Simulation summary

At the r2SCAN+U level, Cs2GeVF6 (Fm-3m) shows a ΔE_hull of 190 meV per atom and a density ρ of 4.94 g/cm3. According to DFT-r2SCAN, Ca1 Ir2 O5 (C2/m, #12) has a maximum magnetic moment on an individual atom of 0.65 μB, a μ_0M_s of 0.00 T, an abs((N_↑ − N_↓)/(N_↑ + N_↓)) at EF of 0.00 % and a ferromagnetic stabilization energy relative to the lowest competing magnetic order of -11 meV per magnetic atom. At the r2SCAN+rVV10 level, Ba5 O2 P2 (Ima2, #46) (remark: without LO-TO splitting) shows a highest Γ-point phonon frequency of 382 cm-1. At the DFT-r2SCAN level, LaZnSn (P63/mmc) shows a La 5d orbital occupancy per atom of 2.3, a mean energy of the filled lanthanum 5d states measured from the Fermi level of -2.19 eV, a La 4f orbital occupancy per atom of 0.1, a mean energy of the filled lanthanum 4f states measured from the Fermi level of -1.61 eV, a Zn 3d orbital occupancy per atom of 9.9 and a mean energy of the filled zinc 3d states measured from the Fermi level of -7.59 eV. At the r2SCAN+U level, Al1 Ni1 O4 Sc1 (Imma, #74) shows a C11 of 330 GPa, a C12 of 123 GPa, a C13 of 147 GPa, a C22 of 356 GPa, a C23 of 141 GPa and a C33 of 302 GPa. At the r2SCAN+rVV10 level, Ce1 Cl1 Te1 (Pnma, #62) shows a principal EFG component Vzz at the Te site of -7.63 ×10²¹ V/m², an asymmetry parameter η of the Te EFG tensor of 0.16, a principal EFG component Vzz at the Cl site of 3.38 ×10²¹ V/m², an asymmetry parameter η of the Cl EFG tensor of 0.29, a magnitude of e²qQ/h at the Cl site of 6.67 MHz and a highest-frequency Cl NQR line of 3.38 MHz. According to HSE06+SOC, holes in B1 F3 S2 (C2/c, #15) has a S at carrier concentration 1e+18 cm⁻³ and T = 900 K of 787 μV/K, a S at carrier concentration 1e+19 cm⁻³ and T = 900 K of 589 μV/K, a S at carrier concentration 1e+20 cm⁻³ and T = 900 K of 391 μV/K and a S at carrier concentration 1e+21 cm⁻³ and T = 900 K of 194 μV/K. At the DFT-r2SCAN level, Zn6Ga2Al (P-1) (remark: metallic, and in good metals electrons carry most of the heat) shows a ratio of bulk modulus to shear modulus of 3.82, a longitudinal acoustic velocity of 3.97 km s⁻¹, a vt of 1.75 km s⁻¹, a mean acoustic wave velocity of 1.98 km s⁻¹, a Debye temperature θD of 237 K and a minimum lattice contribution to the thermal conductivity of 0.68 W m⁻¹ K⁻¹. According to DFT-r2SCAN, Ga3 Mg1 Ni4 Y2 (P-4m2, #115) has a modulus of rigidity (G) of 30.2 GPa, an E of 82.9 GPa, a ν of 0.37, a density ρ of 6.52 g/cm3, a bulk modulus of elasticity of 105 GPa and a universal anisotropy factor AU of 1.7. At the r2SCAN+rVV10 level, Bi1 K1 P2 Se6 (P2_1, #4) shows a ΔE_hull of 0.0 meV per atom, a cohesion energy of 3.17 eV/atom, a density ρ of 4.82 g/cm3 and a DFT+SOC formation energy of -0.464 eV/atom. At the r2SCAN+rVV10 with HSE06 band edges level, rhombohedral BaTiO3(11-20) deposited on CaCrO4(101) shows a barrier height for holes going from BaTiO3 to CaCrO4 of 1.93 eV and a barrier height for electrons going from CaCrO4 to BaTiO3 of 2.03 eV. According to DFT-r2SCAN, Cr3 Pt1 V4 (P4/mmm, #123) has a modulus of rigidity (G) of 94.5 GPa, an E of 233 GPa, a ν of 0.24, a density ρ of 8.70 g/cm3, a bulk modulus of elasticity of 147 GPa and a universal anisotropy factor AU of 0.09. According to PET-OMAD-S (machine-learned potential), diamond (C) ([001], [110] shear strain component = +1.12%) has a min. optical phonon freq. at Γ (imag. as negative) of 1257 cm-1. At the r2SCAN+rVV10 shifted to the HSE06 gap level, Br8 In1 Li5 (F-43m, #216) shows a static index of refraction (electronic only) of 1.84, a high-frequency dielectric constant ε∞ of 3.37, a refractive index at 589 nm of 1.88, an absorption threshold for vertical transitions at α = 1 μm⁻¹ of 3.40 eV, a theoretical energy difference ΔE (absorption onset minus band gap) of 0.70 eV and an absorption threshold for vertical transitions at α = 10 μm⁻¹ of 4.88 eV. According to DFT-r2SCAN, iridium-193 Mössbauer spectra of Ir1 Mg1 Sr1 (Pnma, #62) has a chemical isomer shift of Ir relative to iridium metal of 1.57 mm/s. At the r2SCAN+rVV10 level, I1 In1 Pb1 Se1 (R3m, #160) shows an electron effective mass in the ab plane of 0.36 m0 and an electron m* (∥ c) of 0.61 m0.